DFT results

zinc orthostannate (#91) by r²SCAN+rVV10 -> rigidity modulus 64 GPa, Young modulus 172 GPa
Ba2ThMg2Bi4 (C2/m) by r²SCAN+rVV10 -> rigidity modulus 23.1 GPa, Young modulus 57.9 GPa, Poisson's ratio 0.26, crystallographic density D<sub>x</sub> 7.33 g/cm^3, K 39.3 GPa, universal anisotropic index 0.19
La<sub>6</sub>SiSe<sub>2</sub>S<sub>3</sub> (#12) by r²SCAN+rVV10 -> rigidity modulus 41.8 GPa, Young modulus 106 GPa, Poisson's ratio 0.27, crystallographic density D<sub>x</sub> 5.70 g/cm^3, K 77.0 GPa, universal anisotropic index 1.8
RhAlSr<sub>2</sub>O<sub>6</sub> (#225) by r2SCAN -> rigidity modulus 106 GPa, Young modulus 265 GPa, Poisson's ratio 0.26, crystallographic density D<sub>x</sub> 5.87 g/cm^3, K 182 GPa, universal anisotropic index 0.04
Ga<sub>4</sub>IrRh<sub>2</sub> (#65) by r2SCAN -> rigidity modulus 67.1 GPa, Young modulus 180 GPa, Poisson's ratio 0.34, crystallographic density D<sub>x</sub> 10.8 g/cm^3, K 184 GPa, universal anisotropic index 0.74
Ga<sub>3</sub>Au<sub>4</sub>YSr<sub>2</sub> (#115) by r2SCAN -> rigidity modulus 21.7 GPa, Young modulus 59.1 GPa, Poisson's ratio 0.36, crystallographic density D<sub>x</sub> 9.08 g/cm^3, K 70.6 GPa, universal anisotropic index 0.36
La<sub>2</sub>AsP (#123) by r²SCAN+rVV10 -> rigidity modulus 46.6 GPa, Young modulus 116 GPa, Poisson's ratio 0.24, crystallographic density D<sub>x</sub> 5.57 g/cm^3, K 74.8 GPa, universal anisotropic index 0.70
NbAlBa<sub>4</sub>O<sub>8</sub> (#65) by r2SCAN -> rigidity modulus 53.0 GPa, Young modulus 137 GPa, Poisson's ratio 0.29, crystallographic density D<sub>x</sub> 6.18 g/cm^3, K 110 GPa, universal anisotropic index 0.39
Cr4RuPt (F-43m) by r2SCAN -> rigidity modulus 136 GPa, Young modulus 352 GPa, Poisson's ratio 0.29, crystallographic density D<sub>x</sub> 11.4 g/cm^3, K 282 GPa, universal anisotropic index 0.08
CoMoP<sub>2</sub> (#194) by r2SCAN -> rigidity modulus 129 GPa, Young modulus 324 GPa, Poisson's ratio 0.25, crystallographic density D<sub>x</sub> 6.90 g/cm^3, K 219 GPa, universal anisotropic index 0.18
Ge<sub>2</sub>SeS (#26) by r²SCAN+rVV10 -> rigidity modulus 22 GPa, Young modulus 53 GPa
CaLi<sub>5</sub>F<sub>7</sub> (#63) by r2SCAN -> rigidity modulus 47 GPa, Young modulus 115 GPa
V<sub>4</sub>SrK<sub>2</sub>O<sub>12</sub> (#125) by r2SCAN -> rigidity modulus 24.4 GPa, Young modulus 61.6 GPa, Poisson's ratio 0.26, crystallographic density D<sub>x</sub> 2.94 g/cm^3, K 43.2 GPa, universal anisotropic index 0.06
Nb4Co5Sb5 (I-4) by r2SCAN -> rigidity modulus 83.1 GPa, Young modulus 211 GPa, Poisson's ratio 0.27, crystallographic density D<sub>x</sub> 8.32 g/cm^3, K 152 GPa, universal anisotropic index 0.03
Ca16CoSi7O32 (P1) by r2SCAN -> rigidity modulus 54 GPa, Young modulus 140 GPa
WTaO<sub>4</sub> (#65) by r²SCAN+U -> rigidity modulus 77.8 GPa, Young modulus 210 GPa, Poisson's ratio 0.35, crystallographic density D<sub>x</sub> 9.88 g/cm^3, K 232 GPa, universal anisotropic index 6.0
Cu<sub>4</sub>Se<sub>5</sub>S (#59) by r2SCAN -> rigidity modulus 15 GPa, Young modulus 42 GPa
Ga<sub>2</sub>MnTi<sub>8</sub> (#71) by r2SCAN -> rigidity modulus 64.7 GPa, Young modulus 162 GPa, Poisson's ratio 0.25, crystallographic density D<sub>x</sub> 5.38 g/cm^3, K 106 GPa, universal anisotropic index 0.09
Ni<sub>2</sub>PrAs<sub>2</sub> (#129) by r2SCAN -> rigidity modulus 59.2 GPa, Young modulus 154 GPa, Poisson's ratio 0.30, crystallographic density D<sub>x</sub> 8.11 g/cm^3, K 127 GPa, universal anisotropic index 0.15
Zn<sub>15</sub>Ag<sub>2</sub>Ca<sub>2</sub> (#166) by r2SCAN -> rigidity modulus 43.2 GPa, Young modulus 110 GPa, Poisson's ratio 0.27, crystallographic density D<sub>x</sub> 6.92 g/cm^3, K 81.3 GPa, universal anisotropic index 0.18
CuPtYSi<sub>2</sub> (#119) by r2SCAN -> rigidity modulus 69.0 GPa, Young modulus 179 GPa, Poisson's ratio 0.30, crystallographic density D<sub>x</sub> 8.20 g/cm^3, K 144 GPa, universal anisotropic index 0.24
W<sub>2</sub>MgO<sub>6</sub> (#14) by PBEsol -> rigidity modulus 94 GPa, Young modulus 242 GPa
Bi<sub>12</sub>Ir<sub>4</sub>Ba (#204) by r²SCAN+rVV10 -> rigidity modulus 40.1 GPa, Young modulus 104 GPa, Poisson's ratio 0.30, crystallographic density D<sub>x</sub> 12.1 g/cm^3, K 86.4 GPa, universal anisotropic index 0.61
ZnScY (#129) by r²SCAN+rVV10 -> rigidity modulus 39 GPa, Young modulus 97 GPa
scandium disilicide (#141) by r2SCAN -> rigidity modulus 72.7 GPa, Young modulus 173 GPa, Poisson's ratio 0.19, crystallographic density D<sub>x</sub> 3.32 g/cm^3, K 86.7 GPa, universal anisotropic index 0.93
Ir<sub>5</sub>Rh (#123) by r²SCAN+rVV10 -> rigidity modulus 235 GPa, Young modulus 583 GPa
CoCaSi<sub>2</sub>O<sub>6</sub> pyroxene by r²SCAN+U -> rigidity modulus 64.0 GPa, Young modulus 163 GPa, Poisson's ratio 0.27, crystallographic density D<sub>x</sub> 3.75 g/cm^3, K 114 GPa, universal anisotropic index 0.47
Al<sub>2</sub>Ag<sub>6</sub>La (#123) by r2SCAN -> rigidity modulus 26.1 GPa, Young modulus 71.2 GPa, Poisson's ratio 0.36, crystallographic density D<sub>x</sub> 7.87 g/cm^3, K 85.7 GPa, universal anisotropic index 3.4
Ga<sub>7</sub>ZnAg<sub>4</sub> (#164) by r2SCAN -> rigidity modulus 19.0 GPa, Young modulus 52.7 GPa, Poisson's ratio 0.39, crystallographic density D<sub>x</sub> 8.04 g/cm^3, K 78.3 GPa, universal anisotropic index 4.7
IrSc<sub>2</sub>Si<sub>2</sub> (#127) by r2SCAN -> rigidity modulus 63.6 GPa, Young modulus 167 GPa, Poisson's ratio 0.32, crystallographic density D<sub>x</sub> 6.82 g/cm^3, K 149 GPa
CuRuZrSc (#99) by r2SCAN -> rigidity modulus 55.3 GPa, Young modulus 145 GPa, Poisson's ratio 0.31, crystallographic density D<sub>x</sub> 7.30 g/cm^3, K 130 GPa, universal anisotropic index 0.07
MnCo<sub>3</sub>MgO<sub>8</sub> (#5) by r²SCAN+U -> rigidity modulus 67.0 GPa, Young modulus 169 GPa, Poisson's ratio 0.26, crystallographic density D<sub>x</sub> 4.80 g/cm^3, K 100 GPa, universal anisotropic index 3.3